DFT results

Formula  Symmetry  Theory  Maximum absolute local magnetic moment on V (atomic-sphere integration) [μB]
trigonal V2(OH)2BrCl  P3m1, trigonal  hybrid DFT (HSE06)  2.29